Computed values

Q: What does r2SCAN+U give for Cs2ScPu3O12 in C2/m?
A: The total magnetic moment is 0.00 μB/formula unit.

Q: What does r²SCAN give for Ti₄Bi₃O₂ in No. 123?
A: The magnetic moment is 0.00 μB per formula unit.

Task: estimate the r²SCAN result for Sr₂Ca₆P in No. 225.
Answer: total spin moment 1.21 μB/formula unit

Task: estimate the r2SCAN+rVV10 result for CaRhBi in No. 62.
Answer: magnetic moment per formula unit 0.00 μB

Task: estimate the OFR2 result for MnPd in P4/mmm.
Answer: total spin moment 0.00 μB/formula unit

Q: What does r²SCAN give for Nb₂Ni₅Cu in No. 25?
A: The total magnetic moment per formula unit is 0.00 μB.

Task: estimate the r²SCAN result for Mg3HgS4 in P-4m2.
Answer: total magnetic moment 0.00 μB per formula unit

Q: What does r²SCAN give for M'-type gadolinium tantalate?
A: The total spin moment per formula unit is 0.00 μB.